Calculated properties

Formula & Symmetry & Method & Remark & Result \\
\hline
orthorhombic NaTa$_3$N$_5$ & Cmcm, orthorhombic & HSE06 + spin-orbit coupling & - & thermoelectric power of the undoped crystal at 300 K with density-of-states scattering 7 μV/K; thermoelectric power of the undoped crystal at 600 K with density-of-states scattering 12 μV/K; thermoelectric power of the undoped crystal at 900 K with density-of-states scattering 20 μV/K \\
hexagonal calcium monophosphide & P-62m, hexagonal & HSE06 + spin-orbit coupling & - & thermoelectric power of the undoped crystal at 600 K with density-of-states scattering -73 μV/K; thermoelectric power of the undoped crystal at 900 K with density-of-states scattering 43 μV/K \\
cubic Pd$_3$Ga$_7$ & Im-3m, cubic & r2SCAN + spin-orbit coupling & The undoped crystal's own electrons and holes change the coefficient by 10 μV/K or more up to 10²¹ per cm³ at 300 K, up to 10²¹ at 600 K and up to 10²¹ at 900 K, and the second set's often at heavier doping and lower temperature too. Those values hang on the overlap, and on giving electrons and holes the same relaxation time. HSE06 gives these bands no gap & thermoelectric power of the undoped crystal at 300 K with density-of-states scattering -5 μV/K; thermoelectric power of the undoped crystal at 600 K with density-of-states scattering -9 μV/K; thermoelectric power of the undoped crystal at 900 K with density-of-states scattering -13 μV/K \\
orthorhombic Hg$_2$CdTe$_2$S & Cmc2$_1$, orthorhombic & r2SCAN + spin-orbit coupling & The undoped crystal's own electrons and holes change the coefficient by 10 μV/K or more up to 10¹⁸ per cm³ at 300 K, up to 10¹⁹ at 600 K and up to 10²⁰ at 900 K, and the second set's often at heavier doping and lower temperature too. Those values, of which some even have their sign reversed, hang on the gap, and on giving electrons and holes the same relaxation time. r2SCAN usually makes a gap too narrow. HSE06 gives these bands a gap of 0.47 eV & thermoelectric power of the undoped crystal at 300 K with density-of-states scattering -112 μV/K; thermoelectric power of the undoped crystal at 600 K with density-of-states scattering -57 μV/K; thermoelectric power of the undoped crystal at 900 K with density-of-states scattering -46 μV/K \\
tetragonal Ba$_5$Bi$_2$O$_2$ & P4/mmm, tetragonal & HSE06 + spin-orbit coupling & - & thermoelectric power of the undoped crystal at 300 K with density-of-states scattering 120 μV/K; thermoelectric power of the undoped crystal at 600 K with density-of-states scattering 67 μV/K; thermoelectric power of the undoped crystal at 900 K with density-of-states scattering 37 μV/K \\
orthorhombic AgHgSBr & Pmma, orthorhombic & r2SCAN + spin-orbit coupling & - & thermoelectric power of the undoped crystal at 900 K with density-of-states scattering -891 μV/K \\
triclinic PdAu$_2$F$_6$ & P-1, triclinic & HSE06 + spin-orbit coupling & - & thermoelectric power of the undoped crystal at 900 K with density-of-states scattering -1040 μV/K \\
Hg2CdS3 & Cmc21 & HSE06 + spin-orbit coupling & - & thermoelectric power of the undoped crystal at 600 K with density-of-states scattering -832 μV/K; thermoelectric power of the undoped crystal at 900 K with density-of-states scattering -543 μV/K \\
cubic PbTe$_2$ & Pa-3, cubic & HSE06 + spin-orbit coupling & - & thermoelectric power of the undoped crystal at 300 K with density-of-states scattering -53 μV/K; thermoelectric power of the undoped crystal at 600 K with density-of-states scattering -44 μV/K; thermoelectric power of the undoped crystal at 900 K with density-of-states scattering -3 μV/K \\
Ti2Ni2AlSb & I-42d & HSE06 + spin-orbit coupling & - & thermoelectric power of the undoped crystal at 600 K with density-of-states scattering -656 μV/K; thermoelectric power of the undoped crystal at 900 K with density-of-states scattering -455 μV/K \\
cubic Sc$_4$C$_3$ & I-43d, cubic & HSE06 + spin-orbit coupling & - & thermoelectric power of the undoped crystal at 600 K with density-of-states scattering 741 μV/K; thermoelectric power of the undoped crystal at 900 K with density-of-states scattering 560 μV/K \\
zinc monoxide & - & r2SCAN + spin-orbit coupling & The undoped crystal's own electrons and holes change the coefficient by 10 μV/K or more up to 10¹⁸ per cm³ at 900 K, and the second set's often at heavier doping and lower temperature too. Those values hang on the gap, and on giving electrons and holes the same relaxation time. r2SCAN usually makes a gap too narrow. HSE06 gives these bands a gap of 2.52 eV & thermoelectric power of the undoped crystal at 900 K with density-of-states scattering -659 μV/K \\